DFT results

orthorhombic perovskite NaCoF₃ was studied in r2SCAN+U, where its electron density of states mass equals 47 m_e, its effective density of conduction states at 300 K equals 8.2e+21 per cm³, its distance to the next conduction band of its spin equals 0.00 eV, its hole mass equals 5.6 m_e, its hole density of states mass equals 6.5 m_e and its effective density of valence states at 300 K equals 4.1e+20 per cm³. Within r²SCAN, Eu(OH)Br [C2/m] is found to have an electron density of states mass of 0.24 m_e, an effective density of conduction states at 300 K of 2.9e+18 per cm³, a distance to the next conduction band of its spin of 1.51 eV, a distance to the conduction bottom of the other spin of 0.28 eV, a hole density of states mass of 37 m_e and an effective density of valence states at 300 K of 5.6e+21 per cm³. Within r²SCAN, Ga₈O₅(BO₄)(BO₃)₃ [Cm] is found to have an electron density of states mass of 0.43 m_e, an effective density of conduction states at 300 K of 7e+18 per cm³, a distance to the next conduction band of 1.79 eV, a hole mass of 35 m_e, a hole density of states mass of 16 m_e and an effective density of valence states at 300 K of 1.6e+21 per cm³. Within r2SCAN+U, Sr₂CoMoO₆ [Fm-3m] is found to have an electron density of states mass of 1.7 m_e, an effective density of conduction states at 300 K of 5.7e+19 per cm³, a distance to the next conduction band of its spin of 0.32 eV, a hole mass of 4.9 m_e, a hole density of states mass of 9.4 m_e and an effective density of valence states at 300 K of 7.2e+20 per cm³. Within r2SCAN+rVV10, WMo₂Se₆ [P-6m2] is found to have an electron density of states mass of 2.2 m_e, an effective density of conduction states at 300 K of 8e+19 per cm³, a distance to the next conduction band of 0.01 eV, a hole mass of 1.3 m_e, a hole density of states mass of 1.2 m_e and an effective density of valence states at 300 K of 3.2e+19 per cm³. Nd₂Cu₂O₅ [Pbam] was studied in r²SCAN, where its electron density of states mass equals 2.4 m_e, its effective density of conduction states at 300 K equals 9.6e+19 per cm³, its distance to the next conduction band of its spin equals 0.00 eV, its hole mass equals 2.2 m_e, its hole density of states mass equals 7.7 m_e and its effective density of valence states at 300 K equals 5.4e+20 per cm³. Within r2SCAN+rVV10, FrTl₄Br₅ [Immm] is found to have an electron density of states mass of 0.75 m_e, an effective density of conduction states at 300 K of 1.6e+19 per cm³, a distance to the next conduction band of 0.15 eV, a hole mass of 0.86 m_e, a hole density of states mass of 1.4 m_e and an effective density of valence states at 300 K of 3.9e+19 per cm³. Y₄MgMn₃O₁₂ [P-1] was studied in r2SCAN+U, where its electron density of states mass equals 1.2 m_e, its effective density of conduction states at 300 K equals 3.4e+19 per cm³, its distance to the next conduction band of its spin equals 0.56 eV, its distance to the conduction bottom of the other spin equals 1.49 eV, its hole mass equals 1.1 m_e and its hole density of states mass equals 1.2 m_e.